Calculated properties

Task: estimate the r2SCAN+rVV10 result for RbAuSi$_{4}$As$_{4}$ (P2/m).
Answer: total spin moment per formula unit 0.00 μB

Q: What does r²SCAN give for SrPb (Cmcm)?
A: The total spin moment per formula unit is 0.00 μB.

Q: What does rev-vdW-DF2 give for Nb2N (P-3m1)?
A: The total spin moment per formula unit is 0.00 μB.

Q: What does r²SCAN give for PbYMn$_{2}$O$_{6}$ (Pmc2$_{1}$)?
A: The total spin moment per formula unit is 7.0 μB.